We ran DFT-r2SCAN on SrAlSi5O2N7 (P1) and found that its electronic permittivity is 3.61, its ionic permittivity is 8.43, its refractive index is 1.90, its birefringence is 0.042, its reflectance below the gap is 0.096 and its electronic polarisability is 21.7 Å³ per formula unit.

When Ga₄SnSb₂Se (No. 121) is calculated with DFT-r2SCAN, the electronic permittivity is 15.45.

We ran DFT-HSE06 on KZr2(AsO4)3 (R-3c) and found that its electronic permittivity is 2.85, its refractive index is 1.69, its birefringence is 0.010, its reflectance below the gap is 0.065 and its electronic polarisability is 26.8 Å³ per formula unit.

We ran DFT-HSE06 on CuFe₂F₈·2H₂O (No. 15) and found that its electronic permittivity is 2.39, its refractive index is 1.55, its birefringence is 0.020, its reflectance below the gap is 0.046 and its electronic polarisability is 13.9 Å³ per formula unit.

We ran DFT-r2SCAN on YBiO₃ (No. 161) and found that its electronic permittivity is 4.87, its ionic permittivity is 19.3, its refractive index is 2.21, its birefringence is 0.035, its reflectance below the gap is 0.142 and its electronic polarisability is 10.7 Å³ per formula unit.

We ran DFT-r2SCAN on Zn₂TiF₈ (No. 12) and found that its electronic permittivity is 2.63, its ionic permittivity is 8.23, its refractive index is 1.62, its birefringence is 0.069, its reflectance below the gap is 0.056 and its electronic polarisability is 10.9 Å³ per formula unit.

When strontium tellurite (No. 14) is calculated with DFT-HSE06, the electronic permittivity is 3.32, the refractive index is 1.82, the birefringence is 0.113, the reflectance below the gap is 0.085 and the electronic polarisability is 8.94 Å³ per formula unit.

When Na3AuO2 (P42/mnm) is calculated with DFT-HSE06, the electronic permittivity is 2.96, the refractive index is 1.72, the birefringence is 0.078, the reflectance below the gap is 0.070 and the electronic polarisability is 10.0 Å³ per formula unit.

We ran DFT-HSE06 on YIn(BO3)2 (R-3) and found that its electronic permittivity is 3.18, its refractive index is 1.78, its birefringence is 0.088, its reflectance below the gap is 0.079 and its electronic polarisability is 11.2 Å³ per formula unit.

We ran DFT-HSE06 on cesium hexabromotungstate(IV) (No. 225) and found that its electronic permittivity is 3.54, its refractive index is 1.88, its birefringence is 0.000, its reflectance below the gap is 0.094 and its electronic polarisability is 33.3 Å³ per formula unit.

When ZnBeS₂ (No. 115) is calculated with DFT-HSE06, the electronic permittivity is 5.05, the refractive index is 2.25, the birefringence is 0.022, the reflectance below the gap is 0.148 and the electronic polarisability is 9.27 Å³ per formula unit.

We ran DFT-r2SCAN on Ba2Mg(BO3)2 (R-3m) and found that its electronic permittivity is 3.27, its ionic permittivity is 8.05, its refractive index is 1.81, its birefringence is 0.117, its reflectance below the gap is 0.083 and its electronic polarisability is 14.1 Å³ per formula unit.

When Sr₃TiV₂O₉ (No. 5) is calculated with r2SCAN+U and HSE06, the electronic permittivity is 5.50, the ionic permittivity is 74.8, the refractive index is 2.34, the birefringence is 0.042, the reflectance below the gap is 0.162 and the electronic polarisability is 25.1 Å³ per formula unit.

We ran DFT-r2SCAN on Na₂TiOS₂ (No. 14) and found that its electronic permittivity is 3.89, its ionic permittivity is 3.95, its refractive index is 1.97, its birefringence is 0.130, its reflectance below the gap is 0.107 and its electronic polarisability is 14.4 Å³ per formula unit.

When GaAlP₂S₈ (No. 16) is calculated with DFT-HSE06, the electronic permittivity is 3.84, the refractive index is 1.96, the birefringence is 0.153, the reflectance below the gap is 0.105 and the electronic polarisability is 35.1 Å³ per formula unit.

When antifluorite dipotassium hexabromorhenate is calculated with r2SCAN+rVV10 and HSE06 (remark: has imaginary modes), the electronic permittivity is 3.59, the refractive index is 1.90, the birefringence is 0.000, the reflectance below the gap is 0.096, the electronic polarisability is 30.2 Å³ per formula unit and the highest polar longitudinal frequency is 238 cm-1.

When DyBi2O4I (P4/mmm) is calculated with DFT-r2SCAN, the electronic permittivity is 5.95, the ionic permittivity is 19.1, the refractive index is 2.44, the birefringence is 0.184, the reflectance below the gap is 0.175 and the electronic polarisability is 22.0 Å³ per formula unit.

When manganese orthoarsenate (No. 14) is calculated with r2SCAN+U and HSE06, the electronic permittivity is 3.19, the ionic permittivity is 9.32, the refractive index is 1.79, the birefringence is 0.038, the reflectance below the gap is 0.080 and the electronic polarisability is 17.1 Å³ per formula unit.

When Mg₂RuH₆ (No. 225) is calculated with DFT-r2SCAN (remark: has imaginary modes), the electronic permittivity is 4.82, the refractive index is 2.19, the birefringence is 0.000, the reflectance below the gap is 0.140, the electronic polarisability is 9.63 Å³ per formula unit and the highest polar longitudinal frequency is 1841 cm-1.

We ran DFT-HSE06 on NaLaNiWO6 (P21/m) and found that its electronic permittivity is 4.37, its refractive index is 2.09, its birefringence is 0.073, its reflectance below the gap is 0.125 and its electronic polarisability is 15.1 Å³ per formula unit.

When La₃WO₆(BO₃) (No. 173) is calculated with DFT-HSE06, the electronic permittivity is 3.95, the refractive index is 1.99, the birefringence is 0.021, the reflectance below the gap is 0.109 and the electronic polarisability is 22.5 Å³ per formula unit.

When BiO2 (Pmc21) is calculated with DFT-r2SCAN, the electronic permittivity is 5.54, the ionic permittivity is 10.6, the refractive index is 2.35, the birefringence is 0.218, the reflectance below the gap is 0.163 and the electronic polarisability is 7.56 Å³ per formula unit.

When spinel HgAl₂S₄ is calculated with DFT-r2SCAN, the electronic permittivity is 6.76, the ionic permittivity is 6.63, the refractive index is 2.60, the birefringence is 0.000, the reflectance below the gap is 0.198 and the electronic polarisability is 21.6 Å³ per formula unit.

We ran DFT-HSE06 on KSn₂(AsO₄)₃ (No. 167) and found that its electronic permittivity is 2.80, its refractive index is 1.67, its birefringence is 0.012, its reflectance below the gap is 0.064 and its electronic polarisability is 24.7 Å³ per formula unit.